DFT results

DFT (r2SCAN) run on Zn2NBr in #33 finished: unit cell volume (16 atoms) = 288.6 Å³, volume per atom = 18.04 Å³
DFT (r2SCAN) run on intermetallic Mg3Zn5Ga6 in #59 finished: unit cell volume = 476.3 Å³, number of formula units Z = 2
HISS run on NbWGe2Si2 in #12 finished: volume of the unit cell (12 atoms) = 173.9 Å³
PET-OMat-S (machine-learned potential) run on intermetallic NiPt3 in #123 (remark: not the ground state) finished: unit cell volume = 57.78 Å³, number of atoms in the cell = 4, volume per atom = 14.45 Å³
MACE-MPA-0 (machine-learned potential) run on Sc3InN4 in Pm-3m finished: volume of the unit cell = 94.53 Å³, number of atoms in the cell = 8, volume per atom = 11.82 Å³
DFT-PBEsol run on Cd4SSe3 in #31 finished: conventional cell volume = 435.7 Å³, number of formula units Z = 2
DFT-PBE run on C15 NbCo2 in #227 finished: cell volume (24 atoms) = 303.2 Å³
DFT (r2SCAN) run on Hf2GaN (hafnium gallium nitride) in #166 finished: volume of the unit cell (hexagonal axes, Z = 3) = 184.4 Å³, volume per atom = 15.37 Å³